{"formula": "Rb3Sc3HfSe8", "sg": "R-3m, no. 166", "xc": "r2SCAN+rVV10", "vib. entropy (50 K) [J/(mol K)]": 78, "vib. entropy (100 K) [J/(mol K)]": 222, "vib. entropy (200 K) [J/(mol K)]": 436, "vib. entropy (298 K) [J/(mol K)]": 578, "vib. entropy (600 K) [J/(mol K)]": 832, "vib. entropy (1000 K) [J/(mol K)]": 1023}
{"formula": "CsW3Cl9", "sg": "P-3, no. 147", "xc": "r2SCAN+U+rVV10", "vib. entropy (50 K) [J/(mol K)]": 68, "vib. entropy (100 K) [J/(mol K)]": 170, "vib. entropy (200 K) [J/(mol K)]": 335, "vib. entropy (298 K) [J/(mol K)]": 451, "vib. entropy (600 K) [J/(mol K)]": 668, "vib. entropy (1000 K) [J/(mol K)]": 832}